| compound | space group | theory | result |
|---|---|---|---|
| orthorhombic strontium tungsten oxide Sr5W3O14 | Aea2 | DFT (r2SCAN) | volume of the conventional unit cell 1263 Å³; number of atoms in the cell 88 |
| orthorhombic magnesium manganese oxide MgMn2O4 | Fddd | PBE+U | volume of the unit cell 634.5 Å³; number of formula units Z 8 |